compound & space group & method & result \\
\hline
ordered AlP$_{0.5}$As$_{0.5}$ & P$\bar{4}$m2, #115 & GFN1-xTB (tight binding) & conventional cell volume 85.79 Å³; number of atoms in the cell 4; volume per atom 21.45 Å³ \\
Mg8IrIn2 & Immm & r2SCAN & conventional cell volume 462.4 Å³; number of formula units Z 2 \\
Mg3ZnS4 & Cm & LDA & conventional cell volume 343.4 Å³; number of formula units Z 2 \\
Ca$_{2}$DyTaO$_{6}$ & P2$_{1}$/c, #14 & r2SCAN & conventional cell volume (20 atoms) 261.4 Å³; volume per atom 13.07 Å³ \\
BaMgAu & P$\bar{6}$m2, #187 & PET-OMAD-S (machine-learned potential) & conventional cell volume (3 atoms) 90.58 Å³; volume per atom 30.19 Å³ \\
BaSe2S & P-421m & PBEsol & conventional cell volume (Z = 2) 211.0 Å³ \\
Tm$_{3}$Cu$_{3}$Bi$_{4}$ & I$\bar{4}$3d, #220 & r2SCAN & conventional cell volume 910.8 Å³; number of atoms in the cell 40 \\
Sc$_{2}$ZnCoGa$_{4}$ & Amm2, #38 & MACE-MPA-0 (machine-learned potential) & conventional cell volume (16 atoms) 258.4 Å³ \\
RaBa$_{2}$Lu$_{2}$UO$_{9}$ & P$\bar{3}$m1, #164 & r2SCAN & conventional cell volume 242.9 Å³; number of formula units Z 1 \\
TaGe & P63/mmc & PBEsol & conventional cell volume 65.92 Å³; number of formula units Z 2 \\
Ag$_{4}$GeCS$_{6}$ & Cm, #8 & PET-MAD-S 1.6 (machine-learned potential) & conventional cell volume (Z = 2) 542.9 Å³ \\
Sn$_{2}$GeSeTe$_{2}$ & P3m1, #156 & PBE & conventional cell volume 179.5 Å³; number of atoms in the cell 6 \\
GeSiO4 & I-4 & r2SCAN & conventional cell volume 183.4 Å³; number of atoms in the cell 12 \\
MgZnO2 & P4/mmm & PBEsol & conventional cell volume 38.24 Å³; number of formula units Z 1 \\
yttrium(III) nitride (YN) & F$\bar{4}$3m, #216 & HSE06 & conventional cell volume (Z = 4) 145.0 Å³ \\
ordered Hg$_{0.5}$Zn$_{0.5}$S$_{0.5}$Se$_{0.5}$ & Pm, #6 & PET-MAD-S 1.6 (machine-learned potential) & conventional cell volume 194.2 Å³; number of atoms in the cell 8 \\
PtGeO4 & Cmmm & r2SCAN & conventional cell volume (Z = 2) 121.4 Å³ \\
Si2Sb2Te3Se3 & P1 & rVV10 & conventional cell volume 303.4 Å³; number of atoms in the cell 10 \\
Ru$_{2}$Si & Fm$\bar{3}$m, #225 & PBEsol & conventional cell volume (12 atoms) 172.6 Å³ \\
BaAu2 & P6/mmm & PBEsol+SOC & conventional cell volume (Z = 1) 80.85 Å³ \\
cesium vanadium trioxide (CsVO$_{3}$) & Pbcm, #57 & r2SCAN & conventional cell volume (20 atoms) 388.4 Å³ \\
HfRh2As2 & P-3m1 & PBEsol & conventional cell volume (5 atoms) 84.62 Å³ \\
MgMnGe & P4/nmm, #129 & r2SCAN & conventional cell volume (18 atoms) 330.8 Å³; volume per atom 18.38 Å³ \\
CaSi$_{2}$Se$_{2}$ & P$\bar{3}$m1, #164 & r2SCAN+rVV10 & conventional cell volume 122.2 Å³; number of atoms in the cell 5 \\
trizinc diarsenide (Zn$_{3}$As$_{2}$) & Pn$\bar{3}$m, #224 & PBEsol & conventional cell volume 199.1 Å³; number of atoms in the cell 10 \\
Rb$_{2}$KTlCl$_{4}$ & P2/m, #10 & MACE-MPA-0 (machine-learned potential) & conventional cell volume (8 atoms) 284.8 Å³ \\
ScZn$_{5}$ & F$\bar{4}$3m, #216 & HISS & conventional cell volume (Z = 4) 386.7 Å³ \\
PbH$_{3}$BrClF & Pnma, #62 & HSE06+D3(BJ) & conventional cell volume (28 atoms) 589.7 Å³; volume per atom 21.06 Å³ \\
K$_{2}$BaGe$_{4}$B$_{14}$N$_{14}$ & P3, #143 & r2SCAN & conventional cell volume (35 atoms) 548.1 Å³; volume per atom 15.66 Å³ \\
AlGa$_{5}$As$_{6}$ & P31m, #157 & PET-MAD-S 1.6 (machine-learned potential) & conventional cell volume (Z = 1) 274.2 Å³; volume per atom 22.85 Å³ \\
Na$_{3}$Pt$_{5}$ & P4/mmm, #123 & r2SCAN & conventional cell volume 129.7 Å³; number of formula units Z 1 \\
In$_{2}$SnTe & I$\bar{4}$2d, #122 & r2SCAN & conventional cell volume 585.3 Å³; number of formula units Z 4 \\